1. ordered Ga₀.₅Al₀.₅N in P3m1, no. 156: DFT (r2SCAN) thermal expansion coefficient along the a axis at 300 K 3.5 ppm/K, linear thermal expansion coefficient αb at 300 K 3.5 ppm/K, αc(300 K) 3.2 ppm/K
2. AlMnLa₃S₇ in P6₃, no. 173: DFT (r2SCAN) thermal expansion coefficient along the a axis at 300 K 11.0 ppm/K, linear thermal expansion coefficient αb at 300 K 11.0 ppm/K, αc(300 K) 10.1 ppm/K
3. wurtzite InSb: r²SCAN+rVV10 thermal expansion coefficient along the a axis at 300 K 4.8 ppm/K, linear thermal expansion coefficient αb at 300 K 4.8 ppm/K, αc(300 K) 5.4 ppm/K [lab value: InSb (I, F-43m): linear thermal expansion coefficient = 5.04 10⁻⁶/K (single crystal, 300 K); InSb (zincblende, F-43m): linear thermal expansion coefficient = 4.9 10⁻⁶/K (300 K)]